First-principles data

According to DFT-r2SCAN, CuZn$_{2}$ (Cmcm, No. 63) has a ħω_p of 9.05 eV, a root-mean-square Fermi velocity of 13.0 ×10⁵ m/s, a ρ$_{0}$ × λ of 8.06 ×10⁻¹⁶ Ω m², a smallest intraband plasma frequency of 8.71 eV, a largest principal plasma frequency of 9.30 eV and a resistivity × MFP along the best axis of 7.78 ×10⁻¹⁶ Ω m².

According to DFT-r2SCAN, the (001) surface of V$_{2}$MoH (I$\bar{4}$m2, No. 119) has a workfunction of 4.1 eV.

At the DFT-r2SCAN level, Na$_{2}$YRhO$_{4}$ (P2/m, No. 10) shows a formation enthalpy of -2.1 eV atom⁻¹.

At the r2SCAN+rVV10 level, a cubic InP(110)/orthorhombic perovskite NdScO$_{3}$(001) stack shows an interface separation energy of 1.33 J/m2, a shortest nearest-neighbour distance across the interface of 2.15 Å and an interface dipole potential step ΔV of 1.36 eV.

At the r2SCAN with the coupling to phonons level, NdNiPt$_{2}$Si (P4mm, No. 99) shows a Sommerfeld constant γ from r2SCAN of 8.01 mJ/(mol K²).

At the r2SCAN+SOC level, Ga8As7P (F-43m) shows an intrinsic σ/τ at 600 K of 0.00018 ×10¹⁸ per Ω m s and an intrinsic σ/τ at 900 K of 0.0086 ×10¹⁸ per Ω m s.

According to DFT-r2SCAN, Tb3Si2S8I (C2/c) has a Si–S nearest-neighbor distance of 2.11 Å, a Tb–S nearest-neighbor distance of 2.84 Å and a Tb–I nearest-neighbor distance of 3.10 Å.

According to r2SCAN+rVV10, KFe4HC13O13 (Cc) has an electron density-of-states effective mass of 18 m_e, an effective density of states in the conduction band at 300 K of 1.9e+21 cm^-3, an E$_{CB2}$ − E$_{CB1}$ of 0.00 eV, a hole density-of-states effective mass of 24 m_e, a N$_{V}$ (300 K) of 3e+21 cm^-3 and a valence-band separation E$_{v1}$ − E$_{v2}$ of 0.00 eV.

According to DFT-HSE06, KNa3Br4 (Cmmm) has a calculated E$_{g}$ (direct) of 5.40 eV, a calculated band gap with SOC of 5.22 eV and a calculated E$_{g}$^dir (with SOC) of 5.22 eV.

At the DFT-r2SCAN level, HoMo$_{3}$B$_{7}$ (Pnma, No. 62) shows a worst-axis resistivity scaling figure of merit ρ$_{0}$ × λ of 32.6 ×10⁻¹⁶ Ω m².

According to DFT-r2SCAN, Ag$_{2}$Zn (C2/m, No. 12) has a mean net atomic charge of Ag from Bader analysis of -0.11 e and a mean net atomic charge of Zn from Bader analysis of 0.22 e.

According to DFT-r2SCAN, Li$_{3}$Pm$_{2}$DySe$_{6}$ (C2/m, No. 12) has an effective mass of holes along c* of 0.34 m_e, a hole effective mass along [010] of 1.9 m_e and a m$_{h}$* along a of 1.9 m_e.

At the DFT-r2SCAN level, PrAlO$_{3}$ (Pm$\bar{3}$m, No. 221) shows an electron density-of-states effective mass of 0.66 m_e, an effective density of states in the conduction band at 300 K of 1.3e+19 cm^-3, an E$_{CB2}$ − E$_{CB1}$ of 0.00 eV, an effective hole mass of 1.5 m_e, a hole density-of-states effective mass of 3.0 m_e and a N$_{V}$ (300 K) of 1.3e+20 cm^-3.

According to DFT-HSE06, a configurationally random alloy of LaV$_{0.25}$As$_{0.75}$O$_{4}$ (P2$_{1}$/c, No. 14) has a calculated band gap E$_{g}$ of 5.4 eV.

According to DFT-r2SCAN, the (103) surface of LaCo$_{2}$Ge$_{2}$ (I4/mmm, No. 139) has a workfunction of 3.9 eV.

At the DFT-r2SCAN level, the Mössbauer signal from 121Sb nuclei in Ni$_{5}$GeSb (P4/mmm, No. 123) shows an isomeric shift of Sb referred to InSb of 2.20 mm/s, a quadrupole coupling eQV_zz at the Sb site of 3.03 mm/s, a V$_{zz}$ at the Sb nucleus of -6.91 ×10²¹ V/m² and an EFG asymmetry parameter η at the Sb site of 0.00.